Q: What does r2SCAN+rVV10 give for TlAs4O6Br (P6/mmm)?
A: The bulk modulus is 48 GPa.

Task: estimate the HSE06 result for SrAu4ZnIn (I-4m2).
Answer: bulk modulus 84 GPa

Q: What does r²SCAN give for La6MgGe2S14 (P3)?
A: The bulk modulus is 64 GPa.

Q: What does EAM (force field) give for Cu3Ag (Pmm2)?
A: The bulk modulus is 114 GPa.

Q: What does PBEsol give for WPd4 (I4/m)?
A: The bulk modulus is 245 GPa.

Q: What does r²SCAN give for Ta2Ru3Si2 (R3m)?
A: The bulk modulus is 249 GPa.

Q: What does r²SCAN give for Cr2O (Pbcn)?
A: The bulk modulus is 273 GPa.

Task: estimate the PBEsol result for KTlCl2 (Fm-3m).
Answer: bulk modulus 26 GPa